Computed values

LiAg3Cd2Ge2Se6Te2 in P1 by r²SCAN -> conventional cell volume 437.5 Å³, number of formula units Z 1, volume per atom 27.34 Å³
Fr<sub>2</sub>AsCl<sub>5</sub> in I4mm, No. 107 by r2SCAN+SOC -> conventional cell volume 589.5 Å³, number of formula units Z 2
Pt<sub>2</sub>AgAuGa<sub>4</sub> intermetallic in Pm, No. 6 by HSE06 -> unit cell volume 134.5 Å³, number of atoms in the cell 8, volume per atom 16.82 Å³
ScTi<sub>5</sub> intermetallic in P-62m, No. 189 by r2SCAN+SOC -> cell volume (6 atoms) 109.7 Å³
In<sub>3</sub>PAsSb in Cm, No. 8 by PBE -> unit-cell volume 372.7 Å³, number of atoms in the cell 12
strontium cadmium tin silicide (SrCd<sub>2</sub>SnSi) in I4mm, No. 107 by BLYP -> conventional cell volume (10 atoms) 283.4 Å³, volume per atom 28.34 Å³
Rh<sub>2</sub>InPb<sub>3</sub> intermetallic in Fmm2, No. 42 by r²SCAN -> unit cell volume 515.8 Å³, number of atoms in the cell 24
AgInS2 in C2/m by WC -> volume of the conventional unit cell (8 atoms) 189.6 Å³
Bi<sub>4</sub>Si<sub>3</sub>O<sub>12</sub> in I-43d, No. 220 by RPBE -> unit cell volume (Z = 4) 1202 Å³, volume per atom 15.82 Å³
Sr<sub>3</sub>PtZn intermetallic in P2<sub>1</sub>/m, No. 11 by r²SCAN -> cell volume V (Z = 2) 342.4 Å³, volume per atom 34.24 Å³
Ta<sub>2</sub>Ag intermetallic in Fmmm, No. 69 by r²SCAN -> cell volume V 212.5 Å³, number of formula units Z 4
AgAuSe in Imma by HSE06 -> unit cell volume (Z = 4) 706.7 Å³
WPtCu intermetallic in I4mm, No. 107 by r2SCAN+rVV10 -> unit cell volume 83.79 Å³, number of atoms in the cell 6
indium fluoride (InF<sub>3</sub>) in Pm-3m, No. 221 by PET-MAD-S 1.6 (machine-learned potential) -> volume of the unit cell 70.55 Å³, number of atoms in the cell 4, volume per atom 17.64 Å³
calcium silver indium silicide (CaAgInSi2) in I-4m2, tetragonal by HISS -> cell volume (10 atoms) 208.9 Å³
CaCuPdF6 in P42nm by r²SCAN -> volume of the conventional unit cell (Z = 2) 244.1 Å³
Ga<sub>2</sub>AlP<sub>2</sub>Bi in Imm2, No. 44 by BEEF-vdW -> conventional cell volume 296.0 Å³, number of atoms in the cell 12
bismuth scandium indium nitride (BiSc<sub>6</sub>InN<sub>8</sub>) in C2/m, No. 12 by SevenNet-0 (machine-learned potential) -> unit-cell volume 389.5 Å³, number of formula units Z 2, volume per atom 12.17 Å³
YCuOSe in P4/nmm, No. 129 by HSE06 -> cell volume V 131.8 Å³, number of atoms in the cell 8
orthorhombic SiSe<sub>2</sub> by revTPSS (remark: it relaxed far from the starting structure) -> unit-cell volume 549.4 Å³, number of formula units Z 4
Au<sub>18</sub>Al<sub>17</sub>AsS<sub>36</sub> in P-3m1, No. 164 by B3LYP -> unit cell volume (Z = 1) 1479 Å³
strontium hafnium tin oxide (Sr<sub>2</sub>HfSnO<sub>6</sub>) in I4/m, No. 87 by PBEsol -> conventional cell volume 266.9 Å³, number of atoms in the cell 20, volume per atom 13.35 Å³
ZrTa<sub>2</sub>Rh<sub>9</sub> intermetallic in P-3m1, No. 164 by PBEsol -> unit cell volume (12 atoms) 173.1 Å³, volume per atom 14.43 Å³
BaHgPb in P3m1 by r²SCAN -> conventional cell volume 108.6 Å³, number of atoms in the cell 3, volume per atom 36.19 Å³